{"formula": "InGa₃Al₄Sb₈", "sg": "R3m", "xc": "r²SCAN", "remark": "doubtful", "c-axis component of the lattice thermal conductivity tensor at 300 K [W/m-K]": 12.95}